First-principles data

Task: estimate the DFT-r2SCAN result for InSr3 [#71].
Answer: energy above hull 93 meV/atom, cohesive energy 2.20 eV/atom, states at Fermi level 0.67 per eV per atom, unenhanced Sommerfeld coefficient 6.36 mJ/(mol K²) and density 3.59 g/cm³